Compound  Space group  Case  Functional  Result
orthorhombic Ni2O7S  No. 31  -  r²SCAN+U  Ni-site Vzz -4.55 ×10²¹ V/m²; Ni-site field-gradient asymmetry parameter 0.49; Ni NQCC (absolute value) 17.8 MHz; highest nuclear quadrupole resonance frequency of nickel 9.27 MHz; S-site Vzz 3.13 ×10²¹ V/m²; S-site field-gradient asymmetry parameter 0.56
tetragonal BiAgMg(001) surface  No. 129  6.9 Å thick film  DFT (r2SCAN)  DOS within ~0.2 eV of EF 0.216 states/eV per atom